Compound & Space group & Theory & Result \\
\hline
TlBiO2 & #15 & r2SCAN + spin-orbit coupling & hole-band spin splitting 0.00 meV; valence-band linear Rashba/Dresselhaus spin-splitting coefficient 0.00 eV Å; conduction-band spin splitting 0.00 meV; k-linear conduction-band spin-splitting coefficient 0.00 eV Å \\
K2BaCeO4 & P2/m & r2SCAN + spin-orbit coupling & hole-band spin splitting 0.00 meV; valence-band linear Rashba/Dresselhaus spin-splitting coefficient 0.00 eV Å; conduction-band spin splitting 0.00 meV; k-linear conduction-band spin-splitting coefficient 0.00 eV Å \\
TlPa(BO3)2 & #15 & r2SCAN + spin-orbit coupling & hole-band spin splitting 0.00 meV; valence-band linear Rashba/Dresselhaus spin-splitting coefficient 0.00 eV Å; conduction-band spin splitting 0.00 meV; k-linear conduction-band spin-splitting coefficient 0.00 eV Å \\
Li2ZnGeF6 & #146 & r2SCAN + spin-orbit coupling & hole-band spin splitting 2 meV; conduction-band spin splitting 0.00 meV \\
Ba2Y3Si2O8F5 & Pba2 & r2SCAN + spin-orbit coupling & hole-band spin splitting 0.00 meV; conduction-band spin splitting 0.00 meV \\
CsRbAsH & #8 & r2SCAN + spin-orbit coupling & hole-band spin splitting 0.00 meV; valence-band linear Rashba/Dresselhaus spin-splitting coefficient 0.11 eV Å; conduction-band spin splitting 0.00 meV; k-linear conduction-band spin-splitting coefficient 0.08 eV Å \\
PbHgBr4 & #12 & r2SCAN + spin-orbit coupling & hole-band spin splitting 0.00 meV; valence-band linear Rashba/Dresselhaus spin-splitting coefficient 0.00 eV Å; conduction-band spin splitting 0.00 meV; k-linear conduction-band spin-splitting coefficient 0.00 eV Å \\
AcInTeO6 & #163 & r2SCAN + spin-orbit coupling & hole-band spin splitting 0.00 meV; valence-band linear Rashba/Dresselhaus spin-splitting coefficient 0.00 eV Å; conduction-band spin splitting 0.00 meV; k-linear conduction-band spin-splitting coefficient 0.00 eV Å \\
calcium bromide iodide & #11 & r2SCAN + spin-orbit coupling & hole-band spin splitting 0.00 meV; valence-band linear Rashba/Dresselhaus spin-splitting coefficient 0.00 eV Å; conduction-band spin splitting 0.00 meV; k-linear conduction-band spin-splitting coefficient 0.00 eV Å \\
Sr2Mg(BO3)2 & #166 & r2SCAN + spin-orbit coupling & hole-band spin splitting 0.00 meV; valence-band linear Rashba/Dresselhaus spin-splitting coefficient 0.00 eV Å; conduction-band spin splitting 0.00 meV; k-linear conduction-band spin-splitting coefficient 0.00 eV Å \\
ZnBr2·2H2O & #71 & r2SCAN + spin-orbit coupling & hole-band spin splitting 0.00 meV; valence-band linear Rashba/Dresselhaus spin-splitting coefficient 0.00 eV Å; conduction-band spin splitting 0.00 meV; k-linear conduction-band spin-splitting coefficient 0.00 eV Å \\
UGeSe4 & #10 & r2SCAN + spin-orbit coupling & hole-band spin splitting 0.00 meV; valence-band linear Rashba/Dresselhaus spin-splitting coefficient 0.00 eV Å; conduction-band spin splitting 0.00 meV; k-linear conduction-band spin-splitting coefficient 0.00 eV Å \\